{"formula": "SrCa2Au", "sg": "Pnma", "xc": "r2SCAN", "unit-cell volume [Å³]": 562.9, "number of atoms in the cell": 16}
{"formula": "WRu2Ni", "sg": "No. 123", "xc": "r2SCAN", "cell volume [Å³]": 53.41, "number of atoms in the cell": 4}
{"formula": "Li2As3", "sg": "No. 12", "xc": "LDA", "cell volume V [Å³]": 431.2, "number of atoms in the cell": 20}
{"formula": "HfGe2TiO8", "sg": "No. 12", "xc": "r2SCAN", "conventional cell volume [Å³]": 249.7, "number of formula units Z": 2, "volume per atom [Å³]": 10.40}
{"formula": "Sb3AsS6", "sg": "No. 36", "xc": "r2SCAN+rVV10", "cell volume V [Å³]": 1081, "number of atoms in the cell": 40}
{"formula": "KCuFe2S4", "sg": "Pc", "xc": "r2SCAN", "cell volume [Å³]": 343.7, "number of formula units Z": 2}
{"formula": "In3SbS4", "sg": "No. 12", "xc": "r2SCAN+rVV10", "cell volume V (32 atoms) [Å³]": 839.4}
{"formula": "SrTaH7", "sg": "No. 11", "xc": "PET-MAD-S 1.6 (machine-learned potential)", "volume of the unit cell [Å³]": 178.2, "number of atoms in the cell": 18, "volume per atom [Å³]": 9.899}
{"formula": "Ga4P2AsSb", "sg": "No. 8", "xc": "PET-MAD-S 1.6 (machine-learned potential)", "unit-cell volume (16 atoms) [Å³]": 366.3, "volume per atom [Å³]": 22.89}
{"formula": "SrCaLa2Ag2S6", "sg": "No. 6", "xc": "HSE06", "cell volume [Å³]": 293.5, "number of formula units Z": 1, "volume per atom [Å³]": 24.46}
{"formula": "Nb2CN", "sg": "No. 123", "xc": "PBEsol", "volume of the unit cell [Å³]": 42.97, "number of atoms in the cell": 4}
{"formula": "InVO4", "sg": "No. 63", "xc": "r2SCAN", "unit cell volume (24 atoms) [Å³]": 326.6}
{"formula": "Co4Al3Ge", "sg": "No. 47", "xc": "r2SCAN", "unit cell volume (8 atoms) [Å³]": 91.53}
{"formula": "C9H6FNO3S", "sg": "No. 2", "xc": "r2SCAN+rVV10", "cell volume (42 atoms) [Å³]": 431.3}
{"formula": "YMnNi", "sg": "No. 12", "xc": "r2SCAN", "conventional cell volume (12 atoms) [Å³]": 223.7}
{"formula": "In3Ga3STe5", "sg": "No. 8", "xc": "PET-OMat-S+D3(BJ) (machine-learned potential)", "cell volume [Å³]": 731.7, "number of formula units Z": 2}